{"formula": "tetragonal strontium titanium oxide", "case": "positive charge carriers (holes)", "xc": "HSE06 with spin–orbit coupling", "S (900 K, doping 1e+18 cm⁻³) [μV/K]": 844, "S (900 K, doping 1e+19 cm⁻³) [μV/K]": 645, "S (900 K, doping 1e+20 cm⁻³) [μV/K]": 447, "S (900 K, doping 1e+21 cm⁻³) [μV/K]": 251}
{"formula": "Ba1 Cl1 O3 V1", "sg": "No. 62", "case": "positive charge carriers (holes)", "xc": "HSE06 with spin–orbit coupling", "S (900 K, doping 1e+18 cm⁻³) [μV/K]": 791, "S (900 K, doping 1e+19 cm⁻³) [μV/K]": 593, "S (900 K, doping 1e+20 cm⁻³) [μV/K]": 394, "S (900 K, doping 1e+21 cm⁻³) [μV/K]": 195}
{"formula": "Ba3SnO4", "sg": "Pmn21", "case": "electrons", "xc": "HSE06 with spin–orbit coupling", "S (900 K, doping 1e+18 cm⁻³) [μV/K]": -718, "S (900 K, doping 1e+19 cm⁻³) [μV/K]": -520, "S (900 K, doping 1e+20 cm⁻³) [μV/K]": -324, "S (900 K, doping 1e+21 cm⁻³) [μV/K]": -142}
{"formula": "Al1 N2 Sc1", "sg": "No. 26", "case": "positive charge carriers (holes)", "xc": "r2SCAN with spin–orbit coupling", "S (900 K, doping 1e+18 cm⁻³) [μV/K]": 748, "S (900 K, doping 1e+19 cm⁻³) [μV/K]": 550, "S (900 K, doping 1e+20 cm⁻³) [μV/K]": 355, "S (900 K, doping 1e+21 cm⁻³) [μV/K]": 180}
{"formula": "Au2 Mg1 O4", "sg": "No. 88", "case": "CB electrons", "xc": "HSE06 with spin–orbit coupling", "S (900 K, doping 1e+18 cm⁻³) [μV/K]": -794, "S (900 K, doping 1e+19 cm⁻³) [μV/K]": -596, "S (900 K, doping 1e+20 cm⁻³) [μV/K]": -398, "S (900 K, doping 1e+21 cm⁻³) [μV/K]": -202}
{"formula": "As1 Nd1 O1 Zn1", "sg": "No. 129", "case": "CB electrons", "xc": "hybrid DFT (HSE06)", "S (900 K, doping 1e+18 cm⁻³) [μV/K]": -595, "S (900 K, doping 1e+19 cm⁻³) [μV/K]": -400, "S (900 K, doping 1e+20 cm⁻³) [μV/K]": -226, "S (900 K, doping 1e+21 cm⁻³) [μV/K]": -99}
{"formula": "In1 Pb8 Rb5", "sg": "No. 166", "case": "CB electrons", "xc": "r2SCAN with spin–orbit coupling", "remark": "The undoped crystal's own electrons and holes change the coefficient by 10 μV/K or more up to 10¹⁹ per cm³ at 600 K and up to 10²⁰ at 900 K, and the second set's often at heavier doping and lower temperature too. Those values hang on the gap, and on giving electrons and holes the same relaxation time. r2SCAN usually makes a gap too narrow. HSE06 gives these bands a gap of 0.50 eV", "S (900 K, doping 1e+19 cm⁻³) [μV/K]": -58, "S (900 K, doping 1e+20 cm⁻³) [μV/K]": -236, "S (900 K, doping 1e+21 cm⁻³) [μV/K]": -92}
{"formula": "Cs1 Nd1 S2", "sg": "No. 166", "case": "CB electrons", "xc": "r2SCAN with spin–orbit coupling", "S (900 K, doping 1e+18 cm⁻³) [μV/K]": -666, "S (900 K, doping 1e+19 cm⁻³) [μV/K]": -468, "S (900 K, doping 1e+20 cm⁻³) [μV/K]": -273, "S (900 K, doping 1e+21 cm⁻³) [μV/K]": -107}
{"formula": "Ba3Y4O9", "sg": "R32", "case": "electrons", "xc": "HSE06 with spin–orbit coupling", "S (900 K, doping 1e+18 cm⁻³) [μV/K]": -687, "S (900 K, doping 1e+19 cm⁻³) [μV/K]": -490, "S (900 K, doping 1e+20 cm⁻³) [μV/K]": -298, "S (900 K, doping 1e+21 cm⁻³) [μV/K]": -129}
{"formula": "Sc2S3", "sg": "P-1", "case": "electrons", "xc": "HSE06 with spin–orbit coupling", "S (900 K, doping 1e+18 cm⁻³) [μV/K]": -728, "S (900 K, doping 1e+19 cm⁻³) [μV/K]": -530, "S (900 K, doping 1e+20 cm⁻³) [μV/K]": -331, "S (900 K, doping 1e+21 cm⁻³) [μV/K]": -138}
{"formula": "cuprous aluminum tetrabromide (CuAlBr₄)", "sg": "No. 112", "case": "positive charge carriers (holes)", "xc": "r2SCAN with spin–orbit coupling", "remark": "The holes are so heavy that they may hop rather than move in bands, which the calculation assumes", "S (900 K, doping 1e+18 cm⁻³) [μV/K]": 862, "S (900 K, doping 1e+19 cm⁻³) [μV/K]": 663, "S (900 K, doping 1e+20 cm⁻³) [μV/K]": 465, "S (900 K, doping 1e+21 cm⁻³) [μV/K]": 269}
{"formula": "Na2PdC2", "sg": "P-3m1", "case": "electrons", "xc": "HSE06 with spin–orbit coupling", "S (900 K, doping 1e+18 cm⁻³) [μV/K]": -578, "S (900 K, doping 1e+19 cm⁻³) [μV/K]": -381, "S (900 K, doping 1e+20 cm⁻³) [μV/K]": -194, "S (900 K, doping 1e+21 cm⁻³) [μV/K]": -62}
{"formula": "B4 Bi2 Ca1 O10", "sg": "No. 2", "case": "positive charge carriers (holes)", "xc": "HSE06 with spin–orbit coupling", "S (900 K, doping 1e+18 cm⁻³) [μV/K]": 750, "S (900 K, doping 1e+19 cm⁻³) [μV/K]": 551, "S (900 K, doping 1e+20 cm⁻³) [μV/K]": 352, "S (900 K, doping 1e+21 cm⁻³) [μV/K]": 146}
{"formula": "sodium cadmium sulfate (Na₂Cd(SO₄)₂)", "sg": "No. 15", "case": "CB electrons", "xc": "HSE06 with spin–orbit coupling", "S (900 K, doping 1e+18 cm⁻³) [μV/K]": -563, "S (900 K, doping 1e+19 cm⁻³) [μV/K]": -366, "S (900 K, doping 1e+20 cm⁻³) [μV/K]": -180}
{"formula": "Ag2 Si1 Te3", "sg": "No. 9", "case": "positive charge carriers (holes)", "xc": "HSE06 with spin–orbit coupling", "S (900 K, doping 1e+18 cm⁻³) [μV/K]": 603, "S (900 K, doping 1e+19 cm⁻³) [μV/K]": 442, "S (900 K, doping 1e+20 cm⁻³) [μV/K]": 256, "S (900 K, doping 1e+21 cm⁻³) [μV/K]": 104}
{"formula": "Ge1 O6 S2", "sg": "No. 14", "case": "positive charge carriers (holes)", "xc": "HSE06 with spin–orbit coupling", "remark": "The holes are so heavy that they may hop rather than move in bands, which the calculation assumes", "S (900 K, doping 1e+18 cm⁻³) [μV/K]": 892, "S (900 K, doping 1e+19 cm⁻³) [μV/K]": 694, "S (900 K, doping 1e+20 cm⁻³) [μV/K]": 495, "S (900 K, doping 1e+21 cm⁻³) [μV/K]": 296}
{"formula": "As4 Hf1 Ni2 Pd2 Ti1 Zr1", "sg": "No. 6", "case": "positive charge carriers (holes)", "xc": "r2SCAN with spin–orbit coupling", "remark": "The undoped crystal's own electrons and holes change the coefficient by 10 μV/K or more up to 10²⁰ per cm³ at 300 K, up to 10²¹ at 600 K and up to 10²¹ at 900 K, and the second set's often at heavier doping and lower temperature too. Those values, of which some even have their sign reversed, hang on the overlap, and on giving electrons and holes the same relaxation time. r2SCAN can close a real gap. HSE06 gives these bands no gap", "S (900 K, doping 1e+18 cm⁻³) [μV/K]": -5, "S (900 K, doping 1e+19 cm⁻³) [μV/K]": -5, "S (900 K, doping 1e+20 cm⁻³) [μV/K]": 0, "S (900 K, doping 1e+21 cm⁻³) [μV/K]": 32}
{"formula": "cubic rubidium hexabromotellurate(IV)", "case": "CB electrons", "xc": "HSE06 with spin–orbit coupling", "S (900 K, doping 1e+18 cm⁻³) [μV/K]": -639, "S (900 K, doping 1e+19 cm⁻³) [μV/K]": -441, "S (900 K, doping 1e+20 cm⁻³) [μV/K]": -248, "S (900 K, doping 1e+21 cm⁻³) [μV/K]": -77}
{"formula": "Fe2P-type Pd₂Ge", "case": "positive charge carriers (holes)", "xc": "HSE06 with spin–orbit coupling", "S (900 K, doping 1e+18 cm⁻³) [μV/K]": 8, "S (900 K, doping 1e+19 cm⁻³) [μV/K]": 8, "S (900 K, doping 1e+20 cm⁻³) [μV/K]": 8, "S (900 K, doping 1e+21 cm⁻³) [μV/K]": 9}
{"formula": "Mo1 N3 Y1", "sg": "No. 15", "case": "CB electrons", "xc": "r2SCAN with spin–orbit coupling", "S (900 K, doping 1e+18 cm⁻³) [μV/K]": -798, "S (900 K, doping 1e+19 cm⁻³) [μV/K]": -600, "S (900 K, doping 1e+20 cm⁻³) [μV/K]": -402, "S (900 K, doping 1e+21 cm⁻³) [μV/K]": -209}
{"formula": "Ga1 Nb3 O9", "sg": "No. 26", "case": "CB electrons", "xc": "r2SCAN with spin–orbit coupling", "S (900 K, doping 1e+18 cm⁻³) [μV/K]": -752, "S (900 K, doping 1e+19 cm⁻³) [μV/K]": -554, "S (900 K, doping 1e+20 cm⁻³) [μV/K]": -356, "S (900 K, doping 1e+21 cm⁻³) [μV/K]": -161}
{"formula": "Ba3CaTa2O9", "sg": "P-3m1", "case": "holes", "xc": "HSE06 with spin–orbit coupling", "S (900 K, doping 1e+18 cm⁻³) [μV/K]": 840, "S (900 K, doping 1e+19 cm⁻³) [μV/K]": 642, "S (900 K, doping 1e+20 cm⁻³) [μV/K]": 444, "S (900 K, doping 1e+21 cm⁻³) [μV/K]": 245}
{"formula": "BeZnSn2As4", "sg": "I-4", "case": "holes", "xc": "HSE06 with spin–orbit coupling", "S (900 K, doping 1e+18 cm⁻³) [μV/K]": 604, "S (900 K, doping 1e+19 cm⁻³) [μV/K]": 411, "S (900 K, doping 1e+20 cm⁻³) [μV/K]": 229, "S (900 K, doping 1e+21 cm⁻³) [μV/K]": 99}
{"formula": "In2 O6 W1", "sg": "No. 136", "case": "positive charge carriers (holes)", "xc": "HSE06 with spin–orbit coupling", "S (900 K, doping 1e+18 cm⁻³) [μV/K]": 752, "S (900 K, doping 1e+19 cm⁻³) [μV/K]": 554, "S (900 K, doping 1e+20 cm⁻³) [μV/K]": 358, "S (900 K, doping 1e+21 cm⁻³) [μV/K]": 182}